First-principles data

Ba3Ti2O7 (Fmm2), electrons by r²SCAN + SOC -> thermopower at 600 K for a doping level of 1e+18 cm⁻³ -672 μV K⁻¹, thermopower at 600 K for a doping level of 1e+19 cm⁻³ -474 μV K⁻¹, thermopower at 600 K for a doping level of 1e+20 cm⁻³ -277 μV K⁻¹, thermopower at 600 K for a doping level of 1e+21 cm⁻³ -89 μV K⁻¹
AlCsCl₄ (Pnma) by r²SCAN+rVV10 -> EFG V_zz (Cs) -3.58 ×10²¹ V/m², η of the EFG at Cs 0.01, magnitude of e²qQ/h at the Cs site 0.297 MHz, max. NQR freq. (Cs) 0.064 MHz, EFG V_zz (Al) -0.33 ×10²¹ V/m², η of the EFG at Al 0.56
GeSe on MoSi2N4 by r²SCAN+rVV10 with HSE06 band edges (remark: this method failed a lab check: barrier for holes) -> valence band offset E_v(bottom layer) − E_v(top layer) -1.04 eV
Cd₂OS(101) slab (I4̄2d), terminated by a half-occupied layer of Cd over S, from the bulk band edges by hybrid DFT (HSE06) -> VBM depth below vacuum 6.5 eV